Simulation summary

| Formula | Symmetry | Functional | Result |
|---|---|---|---|
| Mn₅Al₂SiB₂ | P4/mbm | r²SCAN | μ_0M_s 0.94 T; spin polarization at the Fermi level -62 % |
| Mn₇(HPO₄)₄(PO₄)₂ | P1̄ | r2SCAN+U | μ_0M_s 0.13 T |
| Cs₂NpCl₄F₂ | I4/mmm | r2SCAN+U | μ_0M_s 0.12 T |
| Ba₄LaTi₅O₁₅ | C2/m | r2SCAN+U | μ_0M_s 0.037 T; spin polarization at the Fermi level 81 % |